hexagonal Zr₃TiN₄ [P-6m2, hexagonal]
functional: DFT-PBEsol
magnetic moment: 0.00 μB per formula unit

monoclinic Na₂Be(N₃)N [P2₁/c, monoclinic]
functional: DFT-r2SCAN
magnetic moment: 0.00 μB per formula unit

monoclinic FeAuSi₂ [Cc, monoclinic]
functional: DFT-r2SCAN
magnetic moment: 0.00 μB per formula unit

monoclinic Y₄In₂O [P2₁/m, monoclinic]
functional: r2SCAN+rVV10
remark: the magnetic order is undecided
magnetic moment: 0.25 μB per formula unit